First-principles data

Compound & Space group & Case & Functional & Remark & Average lattice thermal conductivity at room temperature (r2SCAN+U) [W m-1 K-1] & r2SCAN+U BTE phonon thermal conductivity κ$_{ph}$ in the direction of poorest heat conduction at room temperature [W m-1 K-1] & κ$_L$,max/κ$_L$,min at room temperature from the r²SCAN+U phonon BTE \\
\hline
tetragonal TaVO$_4$ (tantalum vanadium oxide) & I4$_1$md & temperature: 300 & Boltzmann equation in r2SCAN+U & without scattering by spins & 11.23 & 10.66 & 1.08 \\
monoclinic Al$_2$VO$_5$ (aluminum vanadium oxide) & C2/c & temperature: 300 & Boltzmann equation in r2SCAN+U & without scattering by spins & 14.9 & 13.65 & 1.21 \\